DFT results

tetragonal AuRh5Mg2B2 (P4/mbm) by r²SCAN => main component Vzz of the EFG tensor at Mg -0.33 ×10²¹ V/m², size of the Mg NMR quadrupolar coupling CQ 1.61 MHz, highest Mg NQR frequency 0.477 MHz, main component Vzz of the EFG tensor at B 0.61 ×10²¹ V/m²
monoclinic CrSr5N5 (C2/m) by r²SCAN => electron count per formula unit in the interstitial region 0.42